With DFT-PBEsol, we obtain for berlinite (AlPO4) (space group P3221) a volume of the conventional unit cell (Z = 3) of 237.6 Å³ and a volume per atom of 13.20 Å³. Calculations on Ba6RuPtPd8Au8 (space group P2, no. 3) with r²SCAN+rVV10 yield a volume of the conventional unit cell (Z = 1) of 505.5 Å³ and a volume per atom of 21.06 Å³. Calculations on senarmontite (Sb2O3) with DFT-r2SCAN yield a volume of the conventional unit cell (80 atoms) of 1444 Å³. With MACE-MPA-0 (machine-learned potential), we obtain for MgNiO2 (space group P4/mmm, no. 123) a volume of the conventional unit cell of 38.57 Å³ and a number of atoms in the cell of 4. Calculations on HfTe2 (space group P63mc) with rev-vdW-DF2 yield a volume of the conventional unit cell (6 atoms) of 182.5 Å³. With r²SCAN+D4, we obtain for MoTeSO8 (space group P3m1, no. 156) a volume of the conventional unit cell of 141.5 Å³ and a number of atoms in the cell of 11. Calculations on CuMn2Se4 (space group C2/m) with DFT-r2SCAN yield a volume of the conventional unit cell (Z = 2) of 273.5 Å³. With PET-OMat-S (machine-learned potential), we obtain for hexagonal Pd2Ge (space group P-62m) a volume of the conventional unit cell (Z = 3) of 138.7 Å³. Calculations on Li3PrSe3 (space group R-3, no. 148) with DFT-r2SCAN yield a volume of the conventional unit cell (hexagonal axes) of 994.1 Å³ and a number of formula units Z of 6. Calculations on bcc Fe (space group Im-3m, no. 229) with DFT-r2SCAN yield a volume of the conventional unit cell of 23.39 Å³ and a number of atoms in the cell of 2. With r²SCAN+D4, we obtain for BiAlTe3 (space group P63mc) a volume of the conventional unit cell (Z = 2) of 346.6 Å³. With DFT-PBEsol, we obtain for Y2CF2 (space group P-3m1, no. 164) a volume of the conventional unit cell (Z = 1) of 72.07 Å³. With r²SCAN+rVV10, we obtain for NaBaP (space group P4/nmm, no. 129) a volume of the conventional unit cell (Z = 2) of 167.9 Å³. With DFT-HSE06, we obtain for GaBiSe4 (space group Cmmm, no. 65) (remark: doubtful: it relaxed to a cell whose proportions differ from the given one's by over 8%) a volume of the conventional unit cell of 320.6 Å³ and a number of atoms in the cell of 12. With TPSS, we obtain for LaRhPdAu (space group Pmmm, no. 47) a volume of the conventional unit cell of 74.81 Å³ and a number of atoms in the cell of 4. Calculations on Co3Ag2Cu (space group C2/m) with DFT-r2SCAN yield a volume of the conventional unit cell of 160.4 Å³, a number of formula units Z of 2 and a volume per atom of 13.37 Å³. With DFT-PBEsol, we obtain for Sc3MgGa2 (space group P4/mmm, no. 123) a volume of the conventional unit cell (6 atoms) of 116.6 Å³. Calculations on Mg12C15H16Cl24 (space group P3, no. 143) with DFT-r2SCAN yield a volume of the conventional unit cell of 1110 Å³ and a number of atoms in the cell of 67. Calculations on Nb10PtAu (space group P-1, no. 2) with DFT-r2SCAN yield a volume of the conventional unit cell (12 atoms) of 212.6 Å³ and a volume per atom of 17.72 Å³. With DFT-PBEsol, we obtain for Sc3Cu3SeS5 (space group P31m, no. 157) a volume of the conventional unit cell (Z = 1) of 216.1 Å³. With r²SCAN+U, we obtain for MgTiO(BO3) (space group P21/c) a volume of the conventional unit cell (28 atoms) of 277.5 Å³ and a volume per atom of 9.910 Å³. Calculations on beta-BaHfP2O8 with r²SCAN+D3(BJ)-ATM yield a volume of the conventional unit cell (12 atoms) of 178.5 Å³. With r²SCAN+U, we obtain for Mn2O(PO4) (space group C2/c, no. 15) a volume of the conventional unit cell (32 atoms) of 369.6 Å³. With SevenNet-0+D3(BJ) (machine-learned potential), we obtain for CsAu (space group Pm-3m) a volume of the conventional unit cell (2 atoms) of 77.18 Å³.